{"compound": "ZnGaON", "space_group": "Pmn21", "method": "r2SCAN+rVV10", "cell volume (Z = 2) [Å³]": 91.92, "volume per atom [Å³]": 11.49}
{"compound": "TiTaC2", "space_group": "R-3m", "method": "PBEsol", "cell volume V (hexagonal axes) [Å³]": 125.6, "number of atoms in the cell": 12}
{"compound": "Pb4SnS5", "space_group": "R-3m", "method": "PET-OMat-S (machine-learned potential)", "volume of the conventional unit cell (hexagonal axes) [Å³]": 798.6, "number of atoms in the cell": 30}
{"compound": "CO2", "space_group": "P3221", "method": "MACE-MPA-0 (machine-learned potential)", "cell volume V [Å³]": 66.44, "number of atoms in the cell": 9}
{"compound": "Y4Ga3Si", "space_group": "Pmm2", "method": "r2SCAN", "volume of the unit cell (8 atoms) [Å³]": 186.6}
{"compound": "ScZr2Ni2", "space_group": "R-3", "method": "r2SCAN", "cell volume V (hexagonal axes) [Å³]": 808.6, "number of formula units Z": 9}
{"compound": "HfPtS2Se2", "space_group": "Pm", "method": "SevenNet-0+D3(BJ) (machine-learned potential)", "cell volume V [Å³]": 122.3, "number of formula units Z": 1}
{"compound": "YMg2O2(PO4)", "space_group": "Cmc21", "method": "r2SCAN+rVV10", "conventional cell volume (40 atoms) [Å³]": 457.6}
{"compound": "Zr5Pb3O", "space_group": "P63/mcm", "method": "PBEsol", "cell volume V [Å³]": 359.5, "number of formula units Z": 2}
{"compound": "In2Ga3AsN6", "space_group": "P3m1", "method": "PET-OMAD-S (machine-learned potential)", "conventional cell volume [Å³]": 158.9, "number of atoms in the cell": 12}
{"compound": "Ba24Mn7O36(AsO4)", "space_group": "Imm2", "method": "r2SCAN+U", "conventional cell volume [Å³]": 2516, "number of formula units Z": 2}
{"compound": "c-BN", "method": "PBEsol+D3(BJ)", "unit cell volume [Å³]": 46.83, "number of formula units Z": 4}
{"compound": "MoVS4", "space_group": "P-6m2", "method": "rev-vdW-DF2", "unit cell volume [Å³]": 104.7, "number of atoms in the cell": 6, "volume per atom [Å³]": 17.44}
{"compound": "RuZnO4", "space_group": "P2/c", "method": "SevenNet-0 (machine-learned potential)", "volume of the unit cell [Å³]": 132.2, "number of atoms in the cell": 12}
{"compound": "CoTa", "space_group": "Pm-3m", "method": "r2SCAN", "remark": "not the ground state", "volume of the conventional unit cell [Å³]": 29.00, "number of formula units Z": 1}
{"compound": "MoPd3Si2", "space_group": "P4/mmm", "method": "PBEsol", "volume of the unit cell [Å³]": 83.85, "number of formula units Z": 1}